Computed values

Compound & Space group & Case & Method & Remark & Result \\
\hline
TeSe3O & P1, #1 & electron carriers & r2SCAN with spin–orbit coupling & The undoped crystal's own electrons and holes change the coefficient by 10 μV/K or more up to 10¹⁸ per cm³ at 900 K, and the second set's often at heavier doping and lower temperature too. Those values hang on the gap, and on giving electrons and holes the same relaxation time. r2SCAN usually makes a gap too narrow. HSE06 gives these bands a gap of 1.70 eV & Seebeck coefficient α for a doping density of 1e+18/cm³ at 300 K -590 uV/K; Seebeck coefficient α for a doping density of 1e+19/cm³ at 300 K -394 uV/K; Seebeck coefficient α for a doping density of 1e+20/cm³ at 300 K -211 uV/K; Seebeck coefficient α for a doping density of 1e+21/cm³ at 300 K -73 uV/K \\
BaMg2Al2N4 & Cm, #8 & electron carriers & HSE06 with spin–orbit coupling & - & Seebeck coefficient α for a doping density of 1e+18/cm³ at 300 K -499 uV/K; Seebeck coefficient α for a doping density of 1e+19/cm³ at 300 K -303 uV/K; Seebeck coefficient α for a doping density of 1e+20/cm³ at 300 K -128 uV/K; Seebeck coefficient α for a doping density of 1e+21/cm³ at 300 K -38 uV/K \\
ZnAl2Se3S & P1, #1 & electron carriers & HSE06 with spin–orbit coupling & - & Seebeck coefficient α for a doping density of 1e+18/cm³ at 300 K -313 uV/K; Seebeck coefficient α for a doping density of 1e+19/cm³ at 300 K -137 uV/K; Seebeck coefficient α for a doping density of 1e+20/cm³ at 300 K -46 uV/K \\
Sr4SnO6 & R-3c, #167 & valence-band holes & r2SCAN with spin–orbit coupling & The holes are so heavy that they may hop rather than move in bands, which the calculation assumes & Seebeck coefficient α for a doping density of 1e+18/cm³ at 300 K 806 uV/K; Seebeck coefficient α for a doping density of 1e+19/cm³ at 300 K 607 uV/K; Seebeck coefficient α for a doping density of 1e+20/cm³ at 300 K 409 uV/K; Seebeck coefficient α for a doping density of 1e+21/cm³ at 300 K 210 uV/K \\
calcium ferrite-type MgAl2O4 & Pnma, #62 & electron carriers & r2SCAN with spin–orbit coupling & - & Seebeck coefficient α for a doping density of 1e+18/cm³ at 300 K -373 uV/K; Seebeck coefficient α for a doping density of 1e+19/cm³ at 300 K -186 uV/K; Seebeck coefficient α for a doping density of 1e+20/cm³ at 300 K -54 uV/K \\
GaSiTe & R-3m, #166 & valence-band holes & r2SCAN with spin–orbit coupling & The undoped crystal's own electrons and holes change the coefficient by 10 μV/K or more up to 10¹⁸ per cm³ at 900 K, and the second set's often at heavier doping and lower temperature too. Those values hang on the gap, and on giving electrons and holes the same relaxation time. r2SCAN usually makes a gap too narrow. HSE06 gives these bands a gap of 1.08 eV & Seebeck coefficient α for a doping density of 1e+18/cm³ at 300 K 356 uV/K; Seebeck coefficient α for a doping density of 1e+19/cm³ at 300 K 173 uV/K; Seebeck coefficient α for a doping density of 1e+20/cm³ at 300 K 55 uV/K \\
K2CdPb & Cmcm, #63 & electron carriers & r2SCAN with spin–orbit coupling & The undoped crystal's own electrons and holes change the coefficient by 10 μV/K or more up to 10¹⁸ per cm³ at 300 K, up to 10¹⁹ at 600 K and up to 10²⁰ at 900 K, and the second set's often at heavier doping and lower temperature too. Those values hang on the gap, and on giving electrons and holes the same relaxation time. r2SCAN usually makes a gap too narrow. HSE06 gives these bands a gap of 0.36 eV & Seebeck coefficient α for a doping density of 1e+18/cm³ at 300 K -333 uV/K; Seebeck coefficient α for a doping density of 1e+19/cm³ at 300 K -294 uV/K; Seebeck coefficient α for a doping density of 1e+20/cm³ at 300 K -124 uV/K; Seebeck coefficient α for a doping density of 1e+21/cm³ at 300 K -38 uV/K \\
LaYO2Se & P21/m & holes & HSE06 with spin–orbit coupling & - & Seebeck coefficient α for a doping density of 1e+18/cm³ at 300 K 532 uV/K; Seebeck coefficient α for a doping density of 1e+19/cm³ at 300 K 336 uV/K; Seebeck coefficient α for a doping density of 1e+20/cm³ at 300 K 156 uV/K; Seebeck coefficient α for a doping density of 1e+21/cm³ at 300 K 39 uV/K \\
GaRhS3 & Pnma, #62 & electron carriers & HSE06 with spin–orbit coupling & - & Seebeck coefficient α for a doping density of 1e+18/cm³ at 300 K -641 uV/K; Seebeck coefficient α for a doping density of 1e+19/cm³ at 300 K -444 uV/K; Seebeck coefficient α for a doping density of 1e+20/cm³ at 300 K -255 uV/K; Seebeck coefficient α for a doping density of 1e+21/cm³ at 300 K -107 uV/K \\
CsLi2(OH)3 & P2_1/m, #11 & valence-band holes & HSE06 with spin–orbit coupling & The holes are so heavy that they may hop rather than move in bands, which the calculation assumes & Seebeck coefficient α for a doping density of 1e+18/cm³ at 300 K 755 uV/K; Seebeck coefficient α for a doping density of 1e+19/cm³ at 300 K 557 uV/K; Seebeck coefficient α for a doping density of 1e+20/cm³ at 300 K 363 uV/K; Seebeck coefficient α for a doping density of 1e+21/cm³ at 300 K 188 uV/K \\
CsAlH4 & Pnma, #62 & electron carriers & HSE06 with spin–orbit coupling & - & Seebeck coefficient α for a doping density of 1e+18/cm³ at 300 K -646 uV/K; Seebeck coefficient α for a doping density of 1e+19/cm³ at 300 K -449 uV/K; Seebeck coefficient α for a doping density of 1e+20/cm³ at 300 K -259 uV/K; Seebeck coefficient α for a doping density of 1e+21/cm³ at 300 K -91 uV/K \\
BiTe2 & C2/m, #12 & electron carriers & HSE06 with spin–orbit coupling & - & Seebeck coefficient α for a doping density of 1e+18/cm³ at 300 K -247 uV/K; Seebeck coefficient α for a doping density of 1e+19/cm³ at 300 K -119 uV/K; Seebeck coefficient α for a doping density of 1e+20/cm³ at 300 K -72 uV/K; Seebeck coefficient α for a doping density of 1e+21/cm³ at 300 K -24 uV/K \\